First-principles data

With HSE06, we obtain for cubic AlInO2 (P2_13, No. 198) a cell volume V (32 atoms) of 519.0 Å³ and a volume per atom of 16.22 Å³.

Calculations on monoclinic AuCuInIrSc4 (P2/m, No. 10) with PBEsol yield a cell volume V (16 atoms) of 293.5 Å³.

With r²SCAN+SOC, we obtain for tetragonal InLa2NSc (P4/mmm, No. 123) a cell volume V of 121.2 Å³ and a number of formula units Z of 1.

Calculations on orthorhombic Ca3Ga5 (Cmcm, No. 63) with r²SCAN yield a cell volume V (32 atoms) of 708.5 Å³.

Calculations on orthorhombic GaNb6Ti (Amm2, No. 38) with r²SCAN+SOC yield a cell volume V of 280.8 Å³ and a number of atoms in the cell of 16.

Calculations on hexagonal Ti3Zr (P6_3/mmc, No. 194) with r²SCAN yield a cell volume V of 150.8 Å³ and a number of atoms in the cell of 8.

With r²SCAN, we obtain for AgAlTe2 (R-3m) a cell volume V (hexagonal axes, 12 atoms) of 297.5 Å³.

Calculations on triclinic CuF8Na4Pd (P-1, No. 2) with r²SCAN yield a cell volume V (14 atoms) of 175.4 Å³.

Calculations on MgNi2Al (P4/mmm) with HISS yield a cell volume V of 50.54 Å³ and a number of atoms in the cell of 4.

With r²SCAN, we obtain for rhombohedral BaBr2Sr (R-3m, No. 166) a cell volume V (hexagonal axes, 12 atoms) of 568.6 Å³.

Calculations on monoclinic Cu2HgS2SeSiTe (Cm, No. 8) with r²SCAN yield a cell volume V of 354.9 Å³, a number of atoms in the cell of 16 and a volume per atom of 22.18 Å³.

Calculations on Tl4Nb2S11 (P-1) with r²SCAN+rVV10 yield a cell volume V (34 atoms) of 863.3 Å³.

With PET-MAD-S 1.6 (machine-learned potential), we obtain for CuPN2 (I-42d) a cell volume V (16 atoms) of 152.8 Å³.

Calculations on Y2O2Te (I4/mmm) with r²SCAN yield a cell volume V of 191.9 Å³ and a number of atoms in the cell of 10.

With r²SCAN, we obtain for monoclinic NiPd3Rh (Cm, No. 8) a cell volume V of 140.8 Å³ and a number of atoms in the cell of 10.

Calculations on cubic LiRhSbSc (F-43m, No. 216) with PBEsol yield a cell volume V (16 atoms) of 257.3 Å³.